Task: estimate the r2SCAN+rVV10 result for Fe2SBr2 in Cm, No. 8.
Answer: unit cell volume 619.5 Å³ and number of formula units Z 6

Task: estimate the GFN1-xTB (tight binding) result for GeSi2N4 in Cc.
Answer: unit cell volume (28 atoms) 304.5 Å³

Q: What does r2SCAN+rVV10 give for SiAsH in P213, No. 198?
A: The unit cell volume is 204.0 Å³ and the number of atoms in the cell is 12.

Task: estimate the r²SCAN result for Ba3Sr2(O2)4F2 in C2/m, No. 12.
Answer: unit cell volume (30 atoms) 478.8 Å³

Task: estimate the r2SCAN+rVV10 result for 1T-PtTe2.
Answer: unit cell volume (Z = 1) 75.15 Å³

Q: What does r²SCAN give for MgHg4Se2Te3 in R3m, No. 160?
A: The unit cell volume (hexagonal axes, 30 atoms) is 981.8 Å³.

Task: estimate the PBE result for Ga3Al2N2As3 in R3m, No. 160.
Answer: unit cell volume (hexagonal axes) 541.2 Å³, number of formula units Z 3 and volume per atom 18.04 Å³

Q: What does RPBE give for Ta3Nb2VN6 in P3?
A: The unit cell volume (12 atoms) is 138.1 Å³.

Task: estimate the GFN1-xTB (tight binding) result for 3R-WSe2.
Answer: unit cell volume (hexagonal axes, 9 atoms) 168.8 Å³ and volume per atom 18.75 Å³

Q: What does r²SCAN give for SrRhCoSi2 (strontium rhodium cobalt silicide) in I-4m2, No. 119?
A: The unit cell volume (10 atoms) is 172.6 Å³.

Task: estimate the r²SCAN result for La4Mg3Co2 intermetallic in P2/m, No. 10.
Answer: unit cell volume 246.7 Å³ and number of atoms in the cell 9

Q: What does MACE-MPA-0 (machine-learned potential) give for InGa4BN6 in P3m1, No. 156?
A: The unit cell volume is 136.2 Å³ and the number of formula units Z is 1.